First-principles data

Compound  Space group  Functional  Result
Mg₂PtO₄  Pbam  r²SCAN  volume of the conventional unit cell 142.9 Å³; number of atoms in the cell 14; volume per atom 10.21 Å³
K₂Pd₃Te₄  Fmmm  PET-MAD-S 1.6 (machine-learned potential)  volume of the conventional unit cell (36 atoms) 1090 Å³
Ru₂PdNiSi₄  Pm  HSE12  volume of the conventional unit cell (Z = 1) 105.5 Å³
wurtzite InAs  P6₃mc  GFN1-xTB (tight binding)  volume of the conventional unit cell 112.4 Å³; number of formula units Z 2; volume per atom 28.11 Å³